Computed values

r2SCAN+SOC gives a neutral H interstitial in La5Ga2Sn (I4/mcm) (32-atom cell, from the pure elements) (remark: doubtful: it includes the strain energy of another functional's geometry) a formation energy E_f of -0.8 eV.

r²SCAN gives Zr6PdSn2 (P-62m) a bare Drude plasma energy of 3.66 eV, a minimum principal-axis bare plasma energy ħω_p,min of 2.13 eV, a ħω of the lowest plasmon of 15.49 eV, a LSPR quality factor −ε′/ε″ (λ = 633 nm) of 0.02, a total solar absorptance of an opaque surface of 44 % and a visible light transmittance of a 10 nm film of 26 %.

r²SCAN gives MnPt15Cu4 (P4/mmm) an average Bader charge of Mn of 1.14 e, an average Bader charge of Pt of -0.21 e and an average Bader charge of Cu of 0.51 e.

r²SCAN predicts that cubic Hf3SiO8 (P-43m) has a mass density of 9.20 g/cm³, an energy relative to the most stable decomposition products of 69 meV/atom and a cohesive energy of 7.43 eV atom⁻¹.

r2SCAN+rVV10 gives rhombohedral Cs3Lu2Cl9 (cesium lutetium chloride) (R-3c) a chlorine 3p band centre (filled states only, valence band top at zero) of -1.10 eV.

r2SCAN+rVV10 gives non-crystalline ZrO2-Nb2O5 (25 mol% Nb2O5, balance ZrO2) (remark: a learned potential made the glass) a harmonic heat capacity at 100 K of 0.186 kJ/(kg K), a harmonic heat capacity at 150 K of 0.289 kJ/(kg K), a harmonic heat capacity at 200 K of 0.369 kJ/(kg K), a harmonic heat capacity at 250 K of 0.428 kJ/(kg K), a harmonic heat capacity at room temperature of 0.471 kJ/(kg K) and a harmonic heat capacity at 400 K of 0.526 kJ/(kg K).

GGA-PBEsol gives tetragonal ZrMo2N (zirconium molybdenum nitride) (P4/nmm) (at the lattice parameters of ZrNb2N) (remark: without LO-TO splitting) a highest optical phonon frequency at Γ of 480 1/cm.

r2SCAN+rVV10 gives monoclinic KTl2GaI4 (potassium thallium gallium iodide) (P2/m) an effective mass of electrons in the [101] direction of 0.24 m_e, an electron effective mass along b of 0.28 m_e and a m_e* at 2° from [10−1] of 0.78 m_e.

DD-RSH-CAM predicts that N vacancy in PNF2 (Cmc21) has a (1+/0) donor level above the valence band of 5.37 eV, a (1+/0) donor level below the conduction band of 5.27 eV, a (0/1-) acceptor level above the valence band of 5.78 eV and a (0/1-) acceptor level below the conduction band of 4.86 eV.

r²SCAN gives monoclinic intermetallic ZrPdPt4 (C2/m) a plasma energy of 4.65 eV, a v_F,rms of 4.87 ×10⁵ m/s, an interconnect figure of merit ρλ of 12.3 ×10⁻¹⁶ Ω m², a minimum plasma energy ħω_p of 4.19 eV, a maximum plasma frequency of 5.31 eV and a ρλ along the most favorable axis of 10.4 ×10⁻¹⁶ Ω m².

GGA-PBEsol gives MgCd2Se3 (P-3m1) an atomic volume of 22 Å³ per atom.

r2SCAN+rVV10 gives orthorhombic UP2S7 (Fddd) (calculated at 600 K) a median v_g (heat carriers, highest-κ direction) of 2.1 km/s and a median τ of heat-carrying phonons along the κ_max direction of 16 ps.

r2SCAN+rVV10 gives monoclinic NiTiTe4 (nickel titanium telluride) (P2/c) an E_f of -0.5 eV atom⁻¹.

HSE06+SOC gives holes in SrAgAs (P63/mmc) a max. power factor/τ (T = 300 K) of 3.7 ×10¹⁰ W/(m K² s), a max. power factor/τ (T = 600 K) of 12 ×10¹⁰ W/(m K² s) and a max. power factor/τ (T = 900 K) of 23 ×10¹⁰ W/(m K² s).

r²SCAN gives tetragonal EuCu2Ge2 (europium copper germanide) (I4/mmm) (remark: metallic, and in good metals electrons carry most of the heat) a B/G ratio of 1.72, a longitudinal sound velocity v_L of 4.46 km/s, a speed of sound (transverse waves) of 2.55 km/s, an average sound velocity of 2.83 km/s, a Debye temp. of 324 K and a κ_min of 0.78 W m-1 K-1.

r2SCAN+rVV10 predicts that a P4/nmm ZrS(001)/I4/mcm Co2B(211) junction has a work of interfacial separation of 2.09 J/m², a shortest film–substrate distance of 2.38 angstrom and a contact potential difference Φ(ZrS) − Φ(Co2B) of -1.66 eV.

PET-OMat-S (machine-learned potential) predicts that tetragonal intermetallic Nb2Co5Rh (I4/mmm) has an atomic volume of 13 Å³ per atom.

r²SCAN predicts that tetragonal Ti2Nb2Ni2C (titanium niobium nickel carbide) (I-4m2) has an E_f of -0.5 eV atom⁻¹.

HSE gives Bi_Se in monoclinic Cd2HgSeTe2 (Cm) (on 1 of 6 sublattice sites) a theoretical largest gap near E_F of 0.393 eV and a theoretical HOMO-LUMO gap of 0.000 eV.

r2SCAN with HSE06 band edges gives N_S in monoclinic ordered CuGaSe0.5S1.5 (C2) (2b site (0, 0.24, 0.5), under growth conditions most favorable to the defect) (remark: further charges may be stable) a defect formation energy with E_F halfway between the VBM and CBM of 1.64 eV.

r2SCAN+U predicts that ScMo2O6 (P21) has an E_above_hull of 33 meV/atom and a mass density of 5.28 g/cm³.

r²SCAN gives cubic Mg6ZrO8 (magnesium zirconium oxide) (Fm-3m) an average on-site harmonic force constant for magnesium of 157 N/m, an average on-site harmonic force constant for zirconium of 490 N/m and an average on-site harmonic force constant for oxygen of 190 N/m.

r²SCAN predicts that rhombohedral intermetallic BaCu2Ga (R-3m) has an E_f of -0.3 eV atom⁻¹.

r²SCAN predicts that tetragonal Fe2GaSi (iron gallium silicide) (P4/mmm) has a plasma energy of 5.18 eV, a v_F,rms of 3.95 ×10⁵ m/s, an interconnect figure of merit ρλ of 8.85 ×10⁻¹⁶ Ω m², a minimum plasma energy ħω_p of 4.81 eV, a maximum plasma frequency of 5.36 eV and a ρλ along the most favorable axis of 8.39 ×10⁻¹⁶ Ω m².